DFT results

titanium vanadium chloride TiVCl₆ [P-31m] / r2SCAN + spin-orbit coupling / V orbital magnetic moment (spin quantization axis along c) -0.026 μ_B / m_orb(V) for M ∥ [1 −1 0] -0.022 μ_B
yttrium cobalt silver carbide Y₂CoAgC [P4/mmm] / r2SCAN + spin-orbit coupling / Co orbital magnetic moment (spin quantization axis along c) 0.059 μ_B